Calculated properties

Hf2CrGe2 [P4/mbm]
functional: r²SCAN
energy above the convex hull: 77 meV/atom
crystal binding energy relative to isolated atoms: 5.31 eV atom⁻¹
electronic density of states at the Fermi level N(E_F): 0.60 per eV per atom
band-structure Sommerfeld coefficient γ_band: 7.05 mJ/(mol K²)
ρ_calc: 10.6 g/cc
E_form (SOC): -0.515 eV atom⁻¹

Th2AlSi2 [Immm]
functional: r²SCAN
energy above the convex hull: 0.0 meV/atom
crystal binding energy relative to isolated atoms: 5.62 eV atom⁻¹
electronic density of states at the Fermi level N(E_F): 0.50 per eV per atom
band-structure Sommerfeld coefficient γ_band: 5.95 mJ/(mol K²)
ρ_calc: 8.13 g/cc
E_form (SOC): -0.670 eV atom⁻¹

alpha-cobalt diiodide (CoI2) [P-3m1]
functional: r²SCAN+U+rVV10
phonon entropy at 50 K: 25.2 J/(mol K)
phonon entropy at 100 K: 61.2 J/(mol K)
phonon entropy at 200 K: 107.7 J/(mol K)
phonon entropy at 298 K: 136.5 J/(mol K)
phonon entropy at 600 K: 188.4 J/(mol K)
phonon entropy at 1000 K: 226.5 J/(mol K)
measured: standard entropy 153 J/(mol K) (298 K)

Ni5Pd7 [C2/m]
functional: r²SCAN
energy above the convex hull: 32 meV/atom
crystal binding energy relative to isolated atoms: 4.32 eV atom⁻¹
electronic density of states at the Fermi level N(E_F): 0.79 per eV per atom
band-structure Sommerfeld coefficient γ_band: 22.2 mJ/(mol K²)
ρ_calc: 10.72 g/cc